{"formula": "K₄Rb₃O₂I₃", "sg": "No. 71", "xc": "r²SCAN+rVV10", "NN K–O separation [Å]": 2.54, "NN Rb–O separation [Å]": 2.74, "NN K–I separation [Å]": 3.54, "NN Rb–I separation [Å]": 3.70}
{"formula": "ditellurium bromide", "sg": "No. 62", "case": "Cl-on-Br substitution (Cl_Br) (site 2 of 2), 1 in 16", "xc": "LDA", "substitutional energy [eV]": -0.02}
{"formula": "C12H22N4", "sg": "P-1", "xc": "r²SCAN+rVV10", "hole effective mass at 2° from the a axis [m₀]": 1.2, "valence-band hole effective mass at an angle of 5° to the reciprocal axis c* [m₀]": 32, "effective hole mass at 2 degrees from the direction perpendicular to the a–c plane [m₀]": 39}
{"formula": "Pd₆RuNb₂", "sg": "No. 12", "xc": "r2SCAN", "formation energy [eV/atom]": -0.32}
{"formula": "Ag₃NSeO₃", "sg": "No. 161", "case": "O antisite on the N site (O_N)", "xc": "r²SCAN with HSE06 band edges", "remark": "further charges may be stable; Its formation energy is below zero at every Fermi level, so either the crystal takes up this defect in bulk, or a competing phase that would limit it isn't listed", "ε(-/+) − E_v [eV]": 1.30}
{"formula": "GaAs(110) (F-43m)/AgInO₂(01-12) (R-3m) heterojunction", "xc": "r²SCAN+rVV10 with HSE06 band edges", "VBO (film relative to the substrate) [eV]": 1.60, "CBO (film relative to the substrate) [eV]": 1.29}
{"formula": "Zn₃Ru₂La₂", "sg": "No. 12", "case": "99Ru Mössbauer spectroscopy", "xc": "r2SCAN", "Ru IS vs. Ru metal [mm/s]": -0.21, "signed quadrupole coupling constant (QCC) of Ru [mm/s]": 1.14, "principal EFG component V_zz at the Ru site [×10²¹ V/m²]": 14.7, "Ru-site field-gradient asymmetry parameter": 0.90}
{"formula": "fergusonite gadolinium niobate", "xc": "r2SCAN", "11 component of the elastic stiffness tensor in Voigt notation [GPa]": 221, "12 component of the elastic stiffness tensor in Voigt notation [GPa]": 71.0, "13 component of the elastic stiffness tensor in Voigt notation [GPa]": 141, "22 component of the elastic stiffness tensor in Voigt notation [GPa]": 218, "23 component of the elastic stiffness tensor in Voigt notation [GPa]": 94.5, "33 component of the elastic stiffness tensor in Voigt notation [GPa]": 272}